Calculated properties

When GaK2O4Y (P2/m, No. 10) is calculated with r2SCAN (remark: doubtful), the hole effective mass (harmonic mean over directions) is 1.118 mₑ.
When CdCl3H3S (Pm, No. 6) is calculated with rev-vdW-DF2 (remark: doubtful), the hole effective mass (harmonic mean over directions) is 0.611 mₑ.
When As4CdZn (F222, No. 22) (1 + 1 superlattice) is calculated with OFR2 (remark: doubtful), the hole effective mass (harmonic mean over directions) is 0.234 mₑ.
We ran r2SCAN on CdGa2HfO6 (P-3m1, No. 164) (remark: doubtful) and found that its hole effective mass (harmonic mean over directions) is 2.066 mₑ.
We ran r2SCAN on Ge3NiPt2Zr3 (P3m1, No. 156) (on the lattice of Ti3Pt2NiGe3) and found that its hole effective mass (harmonic mean over directions) is 0.548 mₑ.
When Cl4CsK2Tl (P2/m, No. 10) (+1.5% biaxial strain in the (010) plane) is calculated with LDA, the hole effective mass (harmonic mean over directions) is 1.410 mₑ, the strain energy per atom is 1.210 meV/atom and the mean in-plane stress (negative in compression) is 0.542 GPa.
We ran optB88-vdW on AuCuSb2Sr4 (P4/mmm, No. 123) (remark: doubtful: the gap is so narrow that the bands may be inverted) and found that its hole effective mass (harmonic mean over directions) is 0.100 mₑ.
We ran PBEsol on BiLaO6Sc2 (Pmn21, No. 31) and found that its hole effective mass (harmonic mean over directions) is 2.133 mₑ.
When LaPS (Pnma, No. 62) (+1.5% uniaxial strain along [100]) is calculated with PBEsol (remark: doubtful: the gap is so narrow that the bands may be inverted), the hole effective mass (harmonic mean over directions) is 1.935 mₑ.
When BeCd2Te4Zn (R3m, No. 160) is calculated with PBEsol, the hole effective mass (harmonic mean over directions) is 0.213 mₑ, the isotropic shear modulus μ (Hill approximation) is 19.14 GPa, the VRH Young's modulus is 50.43 GPa, the C11 is 70.82 GPa and the C12 is 30.91 GPa.
We ran rVV10 on C2N2Te3 (Pnma) (at 0.5 GPa) and found that its hole effective mass (harmonic mean over directions) is 0.676 mₑ.
When AlGa2InO6 (R-3, No. 148) is calculated with PBEsol+D3(BJ), the hole effective mass (harmonic mean over directions) is 1.929 mₑ.